compound, symmetry, functional, electron effective mass [electron masses]
yttrium nickel titanium oxide (Y₂NiTiO₆), #14, r2SCAN+U, 4.00